First-principles data

Within r²SCAN, the lead manganese neptunium sulfide Pb2MnNpS5 in Cmc21 is found to have a cell volume of 892.4 Å³, a number of formula units Z of 4 and a volume per atom of 24.79 Å³.
TiTa2Ge3Si3 in C2 was studied in GGA-PBEsol, where its cell volume (18 atoms) equals 268.9 Å³.
the strontium indium fluoride SrInF6 in Fm-3m was studied in LDA, where its cell volume (32 atoms) equals 670.2 Å³.
Within r²SCAN, VMo2 intermetallic in I4/mmm is found to have a cell volume (Z = 2) of 88.62 Å³ and a volume per atom of 14.77 Å³.
Within optPBE-vdW, the molybdenum silicide Mo2Si in I4/mcm is found to have a cell volume of 177.3 Å³ and a number of formula units Z of 4.
BaPdAgGa intermetallic in R3m was studied in r²SCAN, where its cell volume (hexagonal axes) equals 301.1 Å³ and its number of atoms in the cell equals 12.
the magnesium aluminum chloride MgAl2Cl8 in C2/c was studied in r2SCAN+rVV10, where its cell volume equals 1113 Å³ and its number of atoms in the cell equals 44.
the magnesium cobalt telluride MgCoTe2 in P-4m2 was studied in MACE-MPA-0 (machine-learned potential) (remark: not the ground state), where its cell volume equals 119.0 Å³, its number of atoms in the cell equals 4 and its volume per atom equals 29.74 Å³.
the nickel phosphide Ni3P in Pm-3m was studied in GGA-PBE, where its cell volume (4 atoms) equals 42.84 Å³.
the thallium iridium oxide Tl4IrO4 in C2/m was studied in r²SCAN, where its cell volume (18 atoms) equals 384.9 Å³ and its volume per atom equals 21.38 Å³.
In2Ga3P4Sb in R3m was studied in GGA-PBEsol, where its cell volume (hexagonal axes) equals 715.6 Å³, its number of atoms in the cell equals 30 and its volume per atom equals 23.85 Å³.
the strontium lead bromide Sr5PbBr12 in C2/m was studied in r2SCAN+rVV10, where its cell volume (36 atoms) equals 1299 Å³.
GeSnO4 in Cmmm was studied in PBEsol+U, where its cell volume (12 atoms) equals 133.2 Å³.
Within GGA-PBEsol, the lutetium silver sulfide LuAgS2 in I41md is found to have a cell volume of 324.1 Å³, a number of atoms in the cell of 16 and a volume per atom of 20.26 Å³.
Within r²SCAN, KBaNb2N4 in P4mm is found to have a cell volume of 134.5 Å³, a number of formula units Z of 1 and a volume per atom of 16.81 Å³.
NbP in P-6m2 was studied in GGA-PBE, where its cell volume equals 32.15 Å³ and its number of atoms in the cell equals 2.